DFT results

hexagonal GePb3Zr5 (space group P63/mcm)
functional: r²SCAN
cell volume (Z = 2): 399.6 Å³

tetragonal Ba4Nb13O22Rb (space group I4mm)
functional: r²SCAN
volume of the unit cell (80 atoms): 1092 Å³